Simulation summary

trigonal MgRbAsCl6 (space group P312) by sX-LDA => cell volume V (9 atoms) 248.7 Å³, volume per atom 27.64 Å³
tetragonal Li4ReO5 (lithium rhenium oxide) (space group I4/m) by r2SCAN => cell volume V 172.8 Å³, number of formula units Z 2
tetragonal Ti-W-Ru compound Ti4WRu3 (space group P4/mmm) by MACE-MPA-0 (machine-learned potential) => cell volume V (Z = 1) 119.4 Å³, volume per atom 14.92 Å³
orthorhombic Be4NiO5 (beryllium nickel oxide) (space group Pmn21) by r2SCAN+U => cell volume V (Z = 4) 295.6 Å³
rhombohedral MgBeZn2Te4 (magnesium beryllium zinc telluride) (space group R3m) by PET-OMAD-S (machine-learned potential) => cell volume V (hexagonal axes) 665.6 Å³, number of atoms in the cell 24
rock-salt cerium monosulfide by WC => cell volume V (8 atoms) 177.4 Å³
rhombohedral Ba3Gd2Th5As10 (barium gadolinium thorium arsenide) (space group R-3m) by r2SCAN+rVV10 => cell volume V (hexagonal axes, 60 atoms) 1753 Å³, volume per atom 29.21 Å³
orthorhombic InBNP (space group Pmc21) by MACE-MPA-0 (machine-learned potential) => cell volume V 115.6 Å³, number of atoms in the cell 8
orthorhombic CsGdCuS3 (cesium gadolinium copper sulfide) (space group Cmcm) by r2SCAN+rVV10 => cell volume V 631.7 Å³, number of formula units Z 4
tiemannite (mercury(II) selenide) by AM05 => cell volume V 241.3 Å³, number of atoms in the cell 8
orthorhombic ordered Ge0.5Si0.5O2 (space group Cmmm) by r2SCAN+D3(BJ)-ATM => cell volume V (12 atoms) 101.8 Å³
tetragonal PbSrTi2O6 (lead strontium titanium oxide) (space group P4/mmm) by r2SCAN => cell volume V (10 atoms) 121.1 Å³